Calculated properties

When YFe<sub>6</sub>Al<sub>6</sub> [Immm, no. 71] is calculated with r²SCAN, the second-order elastic constant C<sub>11</sub> is 286 GPa, the second-order elastic constant C<sub>12</sub> is 31.6 GPa, the second-order elastic constant C<sub>13</sub> is 67.9 GPa, the second-order elastic constant C<sub>22</sub> is 286 GPa, the second-order elastic constant C<sub>23</sub> is 12.0 GPa and the second-order elastic constant C<sub>33</sub> is 277 GPa.
We ran r²SCAN on EuHo2S4 [Pnma] and found that its second-order elastic constant C<sub>11</sub> is 87.1 GPa, its second-order elastic constant C<sub>12</sub> is 35.6 GPa, its second-order elastic constant C<sub>13</sub> is 36.6 GPa, its second-order elastic constant C<sub>22</sub> is 137 GPa, its second-order elastic constant C<sub>23</sub> is 45.6 GPa and its second-order elastic constant C<sub>33</sub> is 128 GPa.